Computed values

At the r²SCAN level, Cu5In (C2/m) shows a unit cell volume of 156.6 Å³ and a number of atoms in the cell of 12.
According to r²SCAN, Pt6Sn2P (I4/mmm) has a volume of the conventional unit cell (18 atoms) of 306.0 Å³.
According to HSE, Rb2ZrF6 (#164) has a cell volume V (9 atoms) of 162.9 Å³ and a volume per atom of 18.10 Å³.
At the r²SCAN level, Cu2ZnSiTe4 (#31) shows a unit cell volume of 425.1 Å³, a number of atoms in the cell of 16 and a volume per atom of 26.57 Å³.
At the EAM (force field) level, CoAg2Cu (Ama2) shows a volume of the conventional unit cell of 233.3 Å³ and a number of formula units Z of 4.
At the GFN1-xTB (tight binding) level, Al4NPAs2 (#160) shows a conventional cell volume (hexagonal axes, 24 atoms) of 462.7 Å³ and a volume per atom of 19.28 Å³.
According to SevenNet-l3i5 (machine-learned potential), Bi2O2Se (#139) has a unit cell volume (10 atoms) of 190.9 Å³.
At the HSE06+D3(BJ) level, CaBi2S4 (#166) shows a volume of the unit cell (hexagonal axes, 21 atoms) of 505.9 Å³.
At the GGA-PBEsol level, AlGaZnO4 (#160) shows a unit cell volume (hexagonal axes) of 217.2 Å³ and a number of atoms in the cell of 21.
At the GGA-PBE level, half-Heusler NbIrGe (F-43m) shows a cell volume V of 218.2 Å³ and a number of formula units Z of 4.
According to GGA-PBEsol, SnC (#186) has a cell volume V (Z = 4) of 127.0 Å³ and a volume per atom of 15.88 Å³.
At the RPBE level, alpha-LiAlSi2O6 shows a volume of the conventional unit cell of 414.4 Å³, a number of atoms in the cell of 40 and a volume per atom of 10.36 Å³.
At the GGA-PBEsol level, Ba2Bi2O5 (#123) shows a volume of the conventional unit cell (9 atoms) of 160.0 Å³.
According to r²SCAN, La2AgNiO5 (#127) has a cell volume of 262.1 Å³ and a number of formula units Z of 2.
According to GFN1-xTB (tight binding), In5As3PSb (P1) has a conventional cell volume of 288.2 Å³ and a number of atoms in the cell of 10.
At the OFR2 level, Ti3NO2 (#164) shows a conventional cell volume (Z = 1) of 57.46 Å³ and a volume per atom of 9.577 Å³.